Calculated properties

RbNa2ScBr6 (space group R3) | r2SCAN+rVV10 | hole mass (in the ab plane): 9.3 m_e | hole mass (along c): 13 m_e
InSe3 (space group P1) | r2SCAN+rVV10 | hole mass (at 11° from a): 0.81 m_e | hole mass (at 17° from [10−1]): 4.2 m_e | hole mass (at 14° from the normal to the ac plane): 5.9 m_e
FeAsTe (space group P21, No. 4) | r²SCAN | hole mass (along b): 1.9 m_e | hole mass (at 6° from a): 2.8 m_e | hole mass (at 6° from the normal to the ab plane): 6.2 m_e
K2BiScSe4 (space group P2/m) | r2SCAN+rVV10 | hole mass (at 2° from a): 0.41 m_e | hole mass (along b): 1.5 m_e | hole mass (at 2° from the normal to the ab plane): 4.9 m_e
K3NdSm2S6 (space group C2/m, No. 12) | r2SCAN+rVV10 | hole mass (along b): 0.69 m_e | hole mass (along a): 0.69 m_e | hole mass (normal to the ab plane): 3.4 m_e
ZrV(PO4)2 (space group C2/m, No. 12) | r2SCAN+U | hole mass (along a): 20 m_e | hole mass (along b): 46 m_e
AgNb2PS10 (space group C2/c, No. 15) | r2SCAN+rVV10 | hole mass (at 6° from c): 7.3 m_e | hole mass (along b): 15 m_e | hole mass (at 6° from the normal to the bc plane): 20 m_e
SrLaS2F (space group P4/nmm) | r²SCAN | hole mass (in the ab plane): 1.2 m_e
CoTcO4Cl (space group P-1, No. 2) | r2SCAN+U+rVV10 | hole mass (at 5° from b): 1.3 m_e | hole mass (at 13° from [101]): 12 m_e
ordered BaCd0.5Zn0.5SbF (space group P-4m2, No. 115) | r2SCAN+rVV10 | hole mass (in the ab plane): 0.30 m_e
Li4TcH6 (space group C2/c, No. 15) | r²SCAN | hole mass (at 12° from a): 4.9 m_e | hole mass (along b): 9.6 m_e | hole mass (at 12° from the normal to the ab plane): 10 m_e
Rb3Ca2MgCl9 (space group P-3m1, No. 164) | r2SCAN+rVV10 | hole mass (in the ab plane): 2.1 m_e | hole mass (along c): 2.2 m_e
Na4LaSc3Se8 (space group R-3m, No. 166) | r²SCAN | hole mass (in the ab plane): 0.54 m_e | hole mass (along c): 5.1 m_e
Pb2YSbO6 (space group C2/c, No. 15) | r²SCAN | hole mass (at 6° from [10−1]): 1.3 m_e | hole mass (along b): 1.6 m_e | hole mass (at 6° from [101]): 1.7 m_e
NbVO4 (space group P21/c, No. 14) | r2SCAN+U | hole mass (at 12° from c): 4.7 m_e | hole mass (along b): 6.2 m_e | hole mass (at 12° from the normal to the bc plane): 13 m_e
HoScO2Se (space group P21/m, No. 11) | r²SCAN | hole mass (along b): 0.30 m_e | hole mass (at 18° from the normal to the ab plane): 1.9 m_e | hole mass (at 18° from a): 12 m_e
Ca2CrSbO6 (space group P21/m, No. 11) | r2SCAN+U | hole mass (at 6° from the normal to the ab plane): 5.4 m_e | hole mass (along b): 6.8 m_e | hole mass (at 6° from a): 23 m_e
Ba2SiP2 (space group P21/c, No. 14) | r2SCAN+rVV10 | hole mass (at 3° from the normal to the bc plane): 0.58 m_e | hole mass (at 3° from c): 0.79 m_e | hole mass (along b): 1.1 m_e
K2Zn3SiAs4 (space group C222, No. 21) | r²SCAN | hole mass (along c): 0.42 m_e | hole mass (along a): 0.43 m_e | hole mass (along b): 24 m_e
LiInSnO4 (space group Imma, No. 74) | r²SCAN | hole mass (along b): 1.0 m_e | hole mass (along c): 21 m_e
NbSbO5 (space group C2/c, No. 15) | r²SCAN | hole mass (normal to the bc plane): 1.5 m_e | hole mass (along b): 1.6 m_e | hole mass (along c): 3.8 m_e
BiFeO4 (space group I41/a) | r2SCAN+U | hole mass (in the ab plane): 10 m_e | hole mass (along c): 2.9 m_e
LiSr2AtO6 (space group C2/m, No. 12) | r²SCAN | hole mass (along b): 1.4 m_e | hole mass (along c): 2.5 m_e | hole mass (normal to the bc plane): 5.6 m_e
CaAl2Te4 (space group Cccm, No. 66) | r2SCAN+rVV10 | hole mass (along b): 0.35 m_e | hole mass (along c): 0.68 m_e | hole mass (along a): 0.87 m_e